Simulation summary

The (010) surface of Ni5Ge (space group Cmmm) (10.4 Å film) was studied in HSE06 (remark: doubtful: the run may have ended in a false, metastable or unconverged electronic or spin state), where its density of states within about 0.2 eV of the Fermi level equals 0.190 states/eV per atom, its spin polarisation near the Fermi level equals 12.98 % and its largest spin moment on one atom equals 0.927 μB. TiCoRuZn (space group F-43m) was studied in r2SCAN, where its formation energy equals -0.31 eV per atom. YRu2IrC (space group P4/mmm) was studied in r2SCAN, where its formation energy equals -0.30 eV per atom. Hf2TiNi4Ge4 (space group Immm) (+0.8% axial strain in the [010] direction) was studied in SG4, where its density of states within about 0.4 eV of the Fermi level equals 0.453 states/eV per atom, its energy relative to the unstrained cell equals 0.489 meV/atom and its uniaxial stress, positive in tension equals 1.590 GPa. Within r²SCAN+rVV10, ordered W0.5Mo0.5Te0.5S1.5 (space group P3m1) is found to have a states at Fermi level with spin-orbit coupling of 0.06 per eV per atom. Within r2SCAN, LiTlTiF6 (space group P312) (+3% (0001) biaxial strain) is found to have a volume of 16.1 Å³ per atom. Within r2SCAN, RhIr2Al3 (space group P4/mmm) is found to have an interband ε2 (3 eV) of 11 and an interband ε2 (5 eV) of 7.1. HfZrCN (space group R3m) was studied in r²SCAN+SOC, where its density of states within about 0.2 eV of the Fermi level equals 0.234 states/eV per atom and its mean Fermi velocity equals 8.769 10⁵ m/s. Within r²SCAN with spin–orbit coupling, p-type transport in chalcopyrite BeSiN2 (space group I-42d) is found to have a Seebeck coefficient at 300 K (doping 1e+18 per cm³) of 713 μV/K, a Seebeck coefficient at 300 K (doping 1e+19 per cm³) of 515 μV/K, a Seebeck coefficient at 300 K (doping 1e+20 per cm³) of 318 μV/K and a Seebeck coefficient at 300 K (doping 1e+21 per cm³) of 135 μV/K. Within r²SCAN+rVV10 with HSE06 band edges, matlockite-type BiOCl(001) with a Rh(001) overlayer is found to have an electron barrier of 0.13 eV. Within r2SCAN, Y4ZrZn5 (space group P4/mmm) is found to have a magnetic moment of 0.00 μB per atom. C17H16Cl2N2 (space group P-1) was studied in HSE06, where its calculated band gap equals 3.99 eV. Within r²SCAN with HSE06 band edges, a substitutional N impurity at the O site (N_O) in Ge(TeO3)2 (space group P21/c) (site multiplicity 4, Wyckoff letter e, coordinates 0.29 0.15 0.99) is found to have a zero phonon line (electron capture at charge 0) of 3.27 eV, a relaxation energy (electron capture at charge 0) of 1.16 eV, a mean phonon energy (electron capture at charge 0) of 49 meV, a lower bound on the Huang Rhys factor (electron capture at charge 0) of 23.5, a classical barrier to nonradiative capture (electron capture at charge 0) of 0.95 eV and an emission peak if radiative (electron capture at charge 0) of 2.10 eV. a γ′-Cu3Al(001)/trigonal MgCl2(0001) Schottky contact was studied in r²SCAN+rVV10 with HSE06 band edges (remark: this method failed a lab check: a barrier's change between two metals on one substrate), where its electron barrier equals 2.25 eV and its hole barrier equals 4.75 eV. Mg3Ru2RhSn3 (space group P-62m) was studied in r2SCAN, where its mean Bader charge (Mg) equals 1.57 e, its mean Bader charge (Ru) equals -1.17 e, its mean Bader charge (Rh) equals -2.04 e and its mean Bader charge (Sn) equals -0.11 e. C6H7NO2 (space group P-1) was studied in HSE06, where its calculated least direct gap equals 5.25 eV and its calculated band gap with spin-orbit coupling equals 5.04 eV. Within r²SCAN+rVV10, KSrCl3 (space group R-3) is found to have a formation energy of -2.63 eV per atom. Rb2TlCu2Cl6 (space group P-1) was studied in r²SCAN+U+rVV10, where its mean Bader basin volume (Rb) equals 29.0 Å³, its mean Bader basin volume (Tl) equals 25.5 Å³, its mean Bader basin volume (Cu) equals 14.4 Å³ and its mean Bader basin volume (Cl) equals 31.9 Å³. Mg2Ag7InSb2 (space group Cmmm) was studied in r2SCAN, where its states at Fermi level with spin-orbit coupling equals 0.20 per eV per atom. Au2InSn (space group Pmmn) was studied in r2SCAN, where its permittivity at 633 nm (ε1) equals -23 and its permittivity at 633 nm (ε2) equals 27. Within r2SCAN, BaSr2CaCu (space group P4/mmm) is found to have an absorption of a small sphere in water (400 to 700 nm) of 50 μm²/μm³ and an absorption of a small sphere in water (700 to 1350 nm) of 8.7 μm²/μm³. Within r²SCAN+rVV10, PbEu3I8 (space group P3m1) is found to have an effective density of valence states at 300 K of 1.1e+21 per cm³, a distance to the next valence band of its spin of 0.00 eV and a distance to the valence top of the other spin of 2.41 eV. Within PET-OMAD-S (machine-learned potential), ScZr3O (space group Pm-3m) is found to have a shear modulus (Hill average) of 48.57 GPa, a Young's modulus (Hill average) of 128.1 GPa, an elastic constant C11 of 165.6 GPa, an elastic constant C12 of 93.97 GPa, an elastic constant C44 of 59.54 GPa and a Poisson's ratio (Hill average) of 0.319. Within r²SCAN+rVV10, PdTe3 (space group R-3m) is found to have a shear modulus of 10 GPa and a Young's modulus of 29 GPa.